Calculated properties

aluminum tungsten oxide (AlWO4) (P21/c, #14) by r2SCAN+U, quasi-harmonic to first order, at constant pressure, with the electrons' part, if any → heat capacity at constant pressure at 300 K by r2SCAN+U 103.8 J/(mol K)